{"compound": "Ni6Zn5Ge", "space_group": "Cmmm", "method": "r2SCAN", "interband contribution to ε2 at 0.5 eV": 44, "interband contribution to ε2 at 0.75 eV": 19, "interband contribution to ε2 at 1 eV": 13, "interband contribution to ε2 at 1.25 eV": 14, "interband contribution to ε2 at 1.5 eV": 15, "interband contribution to ε2 at 2 eV": 11}
{"compound": "orthorhombic Ta-Nb-W-Mo compound TaNb₂W₃Mo₆", "space_group": "Immm, #71", "method": "r2SCAN", "interband contribution to ε2 at 3 eV": 23, "interband contribution to ε2 at 5 eV": 22}
{"compound": "monoclinic Pd-Ag compound Pd₅Ag₆", "space_group": "C2/m, #12", "method": "r2SCAN", "interband contribution to ε2 at 3 eV": 9.5, "interband contribution to ε2 at 5 eV": 4.4}
{"compound": "Ta4Mn3Co", "space_group": "Pmmm", "method": "r2SCAN", "interband contribution to ε2 at 3 eV": 28, "interband contribution to ε2 at 5 eV": 16}
{"compound": "cubic vanadium molybdenum iridium silicide VMoIrSi", "space_group": "F-43m, #216", "method": "r2SCAN", "interband contribution to ε2 at 3 eV": 35, "interband contribution to ε2 at 5 eV": 12}
{"compound": "Y2NiAu", "space_group": "Amm2", "method": "r2SCAN", "interband contribution to ε2 at 0.5 eV": 50, "interband contribution to ε2 at 0.75 eV": 58, "interband contribution to ε2 at 1 eV": 32, "interband contribution to ε2 at 1.25 eV": 25, "interband contribution to ε2 at 1.5 eV": 20, "interband contribution to ε2 at 2 eV": 17}
{"compound": "hexagonal Mg-Ir-In compound Mg₆IrIn₂", "space_group": "P-62m, #189", "method": "r2SCAN", "interband contribution to ε2 at 3 eV": 14, "interband contribution to ε2 at 5 eV": 2.7}
{"compound": "tetragonal Y-Pd-Sn compound YPdSn₂", "space_group": "P4/nmm, #129", "method": "r2SCAN", "interband contribution to ε2 at 3 eV": 8.4, "interband contribution to ε2 at 5 eV": 6.1}
{"compound": "cubic Ti-Co-Al compound TiCo₄Al", "space_group": "F-43m, #216", "method": "r2SCAN", "interband contribution to ε2 at 3 eV": 18, "interband contribution to ε2 at 5 eV": 8.4}
{"compound": "orthorhombic Ta-Nb-W compound Ta₂Nb₃W₃", "space_group": "Immm, #71", "method": "r2SCAN", "interband contribution to ε2 at 0.5 eV": 95, "interband contribution to ε2 at 0.75 eV": 38, "interband contribution to ε2 at 1 eV": 20, "interband contribution to ε2 at 1.25 eV": 21, "interband contribution to ε2 at 1.5 eV": 21, "interband contribution to ε2 at 2 eV": 22}
{"compound": "tetragonal barium palladium tin antimonide Ba₂Pd₄Sn₃Sb", "space_group": "P-4m2, #115", "method": "r2SCAN", "interband contribution to ε2 at 0.5 eV": 66, "interband contribution to ε2 at 0.75 eV": 41, "interband contribution to ε2 at 1 eV": 33, "interband contribution to ε2 at 1.25 eV": 32, "interband contribution to ε2 at 1.5 eV": 22, "interband contribution to ε2 at 2 eV": 10}
{"compound": "rhombohedral Sc-Pd-Ga compound Sc₄Pd₂Ga", "space_group": "R-3m, #166", "method": "r2SCAN", "interband contribution to ε2 at 0.5 eV": 74, "interband contribution to ε2 at 0.75 eV": 46, "interband contribution to ε2 at 1 eV": 28, "interband contribution to ε2 at 1.25 eV": 26, "interband contribution to ε2 at 1.5 eV": 18, "interband contribution to ε2 at 2 eV": 12}
{"compound": "tetragonal Sr-Pd-Au-Bi compound Sr₂PdAu₃Bi₄", "space_group": "P-4m2, #115", "method": "r2SCAN+rVV10", "interband contribution to ε2 at 3 eV": 12, "interband contribution to ε2 at 5 eV": 6.5}
{"compound": "tetragonal yttrium niobium iridium silicide Y₂NbIr₄Si₃", "space_group": "P-4m2, #115", "method": "r2SCAN", "interband contribution to ε2 at 0.5 eV": 41, "interband contribution to ε2 at 0.75 eV": 27, "interband contribution to ε2 at 1 eV": 24, "interband contribution to ε2 at 1.25 eV": 19, "interband contribution to ε2 at 1.5 eV": 19, "interband contribution to ε2 at 2 eV": 15}
{"compound": "tetragonal silver indium tin telluride Ag₂InSnTe₄", "space_group": "I-42m, #121", "method": "r2SCAN+rVV10", "interband contribution to ε2 at 0.5 eV": 0.00, "interband contribution to ε2 at 0.75 eV": 0.23, "interband contribution to ε2 at 1 eV": 12, "interband contribution to ε2 at 1.25 eV": 6.3, "interband contribution to ε2 at 1.5 eV": 4.5, "interband contribution to ε2 at 2 eV": 3.6}
{"compound": "BaAuAlGe2", "space_group": "I4mm", "method": "r2SCAN", "interband contribution to ε2 at 0.5 eV": 84, "interband contribution to ε2 at 0.75 eV": 23, "interband contribution to ε2 at 1 eV": 18, "interband contribution to ε2 at 1.25 eV": 21, "interband contribution to ε2 at 1.5 eV": 19, "interband contribution to ε2 at 2 eV": 12}
{"compound": "tetragonal Ag-In compound Ag₄In", "space_group": "I4/m, #87", "method": "r2SCAN", "interband contribution to ε2 at 3 eV": 5.7, "interband contribution to ε2 at 5 eV": 2.9}
{"compound": "orthorhombic Mg-Au-Zn compound Mg₂AuZn", "space_group": "Cmcm, #63", "method": "r2SCAN", "interband contribution to ε2 at 3 eV": 6.5, "interband contribution to ε2 at 5 eV": 2.3}
{"compound": "NbS", "space_group": "Pnma", "method": "r2SCAN", "interband contribution to ε2 at 3 eV": 15, "interband contribution to ε2 at 5 eV": 7.5}
{"compound": "rhombohedral copper germanide Cu₅Ge₂", "space_group": "R3m, #160", "method": "r2SCAN", "interband contribution to ε2 at 0.5 eV": 61, "interband contribution to ε2 at 0.75 eV": 48, "interband contribution to ε2 at 1 eV": 20, "interband contribution to ε2 at 1.25 eV": 9.7, "interband contribution to ε2 at 1.5 eV": 6.2, "interband contribution to ε2 at 2 eV": 4.7}
{"compound": "orthorhombic cerium yttrium nitride Ce₃YN₄", "space_group": "Cmmm, #65", "method": "r2SCAN", "interband contribution to ε2 at 0.5 eV": 19, "interband contribution to ε2 at 0.75 eV": 12, "interband contribution to ε2 at 1 eV": 8.1, "interband contribution to ε2 at 1.25 eV": 4.8, "interband contribution to ε2 at 1.5 eV": 4.3, "interband contribution to ε2 at 2 eV": 4.3}
{"compound": "YNbSi", "space_group": "I4/mmm", "method": "r2SCAN", "interband contribution to ε2 at 3 eV": 13, "interband contribution to ε2 at 5 eV": 7.2}
{"compound": "tetragonal Mg-Ag-Au compound Mg₅Ag₄Au", "space_group": "P4/mmm, #123", "method": "r2SCAN", "interband contribution to ε2 at 0.5 eV": 29, "interband contribution to ε2 at 0.75 eV": 21, "interband contribution to ε2 at 1 eV": 17, "interband contribution to ε2 at 1.25 eV": 12, "interband contribution to ε2 at 1.5 eV": 13, "interband contribution to ε2 at 2 eV": 19}
{"compound": "tetragonal Zr-Pd-Al compound ZrPdAl₂", "space_group": "P4/mmm, #123", "method": "r2SCAN", "interband contribution to ε2 at 0.5 eV": 33, "interband contribution to ε2 at 0.75 eV": 33, "interband contribution to ε2 at 1 eV": 31, "interband contribution to ε2 at 1.25 eV": 27, "interband contribution to ε2 at 1.5 eV": 26, "interband contribution to ε2 at 2 eV": 16}